Calculations on monoclinic La<sub>2</sub>O(CN<sub>2</sub>)<sub>2</sub> (C2/c) (temp. 600 K) with DFT (r2SCAN) yield a lattice thermal conductivity (a) of 1.8 W/(m K), a lattice thermal conductivity (b) of 1.8 W/(m K) and a lattice thermal conductivity (c) of 2.0 W/(m K).
With r²SCAN+rVV10, we obtain for triclinic GaS<sub>2</sub> (P-1) (temp. 300 K) a lattice thermal conductivity of 6.7 W/(m K), an isotopically pure lattice thermal conductivity of 6.7 W/(m K), a lattice thermal conductivity in 100 nm grains of 4.6 W/(m K), a lattice thermal diffusivity of 4.0 mm²/s, an isochoric heat capacity of 1.65 MJ/(m³ K) and a heat capacity weighted anharmonic linewidth percent of frequency of 1.7.
With DFT (r2SCAN), we obtain for monoclinic BaAl<sub>2</sub>TeO<sub>6</sub> (C2/c) (temp. 600 K) a lattice thermal conductivity (a) of 2.1 W/(m K), a lattice thermal conductivity (b) of 1.7 W/(m K) and a lattice thermal conductivity (c) of 2.4 W/(m K).
Calculations on triclinic BaSr<sub>2</sub>Si<sub>3</sub>O<sub>9</sub> (P-1) (temp. 600 K) with DFT (r2SCAN) yield a lattice thermal conductivity (a) of 1.0 W/(m K), a lattice thermal conductivity (b) of 1.0 W/(m K) and a lattice thermal conductivity (c) of 1.0 W/(m K).
With r²SCAN+rVV10, we obtain for monoclinic Ba<sub>2</sub>CaIn<sub>2</sub>P<sub>4</sub> (C2/m) (temp. 300 K) a lattice thermal conductivity of 2.3 W/(m K), an isotopically pure lattice thermal conductivity of 2.3 W/(m K), a lattice thermal conductivity in 100 nm grains of 1.7 W/(m K), a lattice thermal diffusivity of 1.6 mm²/s, an isochoric heat capacity of 1.45 MJ/(m³ K) and a heat capacity weighted anharmonic linewidth percent of frequency of 2.3.
Calculations on CaPtIrO6 (P-31c) (at 600 K) with DFT (r2SCAN) yield a lattice thermal conductivity of 5.9 W/(m K), an isotopically pure lattice thermal conductivity of 5.9 W/(m K), a lattice thermal conductivity in 100 nm grains of 4.7 W/(m K), a lattice thermal diffusivity of 2.0 mm²/s, an isochoric heat capacity of 2.95 MJ/(m³ K) and a heat capacity weighted anharmonic linewidth percent of frequency of 2.0.
With DFT (r2SCAN), we obtain for GdScO3 (R-3) (at 600 K) a lattice thermal conductivity (a) of 3.5 W/(m K), a lattice thermal conductivity (b) of 3.5 W/(m K) and a lattice thermal conductivity (c) of 3.3 W/(m K).
With DFT (r2SCAN), we obtain for orthorhombic SrDy<sub>2</sub>S<sub>4</sub> (Pnma) (temp. 600 K) a lattice thermal conductivity (a) of 0.74 W/(m K), a lattice thermal conductivity (b) of 1.8 W/(m K) and a lattice thermal conductivity (c) of 1.0 W/(m K).